Simulation summary

According to r2SCAN with HSE06 band edges, Pd2Si on CdSe(000-1) (remark: this method failed a lab check: a barrier's change between two contacts on one III–V crystal; this method failed a lab check: a barrier's change between two nitrides or other such compounds on Si or Ge) has an electron barrier of 0.167 eV and a hole barrier of 1.25 eV.

At the r2SCAN with HSE06 band edges level, the AlN (10-10)/Nb3Sn interface (remark: this method failed its lab check) shows an electron barrier of 2.68 eV and a hole barrier of 2.93 eV.

According to r2SCAN+rVV10 with HSE06 band edges, a TaN (10-10) (P-62m) contact on Ca2V2O7 (001) (P-1) (remark: this method failed a lab check: a barrier's change between two metals on one substrate) has an electron barrier of 0.65 eV and a hole barrier of 3.86 eV.

According to DFT (r2SCAN), Se in place of Ge at the interface of NiGe(001) on Ge(001) (1.03×10¹⁴ per cm²) (remark: a nearly equal site gives another shift; the Fermi level reaches a band edge; an idealized interface; this method failed its lab check) has an electron barrier of 0.25 eV and a hole barrier of 0.10 eV.

At the r2SCAN with HSE06 band edges level, the Si (111)/Sc5Si3 interface, with Al segregated at the interface (remark: this method failed its lab check) shows an electron barrier of 0.15 eV and a hole barrier of 0.97 eV.

According to r2SCAN+rVV10 with HSE06 band edges, a Nb (110) (Im-3m) contact on BeO (11-20) (P63mc) (remark: this method failed a lab check: a barrier's change between two metals on one substrate) has an electron barrier of 4.50 eV and a hole barrier of 5.09 eV.

According to r2SCAN+rVV10 with HSE06 band edges, a TiN (100) (Fm-3m) contact on GaP (110) (F-43m) (remark: this method failed a lab check: a barrier's change between two metals on one substrate) has an electron barrier of 1.04 eV and a hole barrier of 1.17 eV.

According to r2SCAN+rVV10 with HSE06 band edges, a PrMg (110) (Pm-3m) contact on KNbO3 (010) (Amm2) (remark: this method failed a lab check: a barrier's change between two metals on one substrate; 4f levels left out) has an electron barrier of -0.211 eV and a hole barrier of 3.50 eV.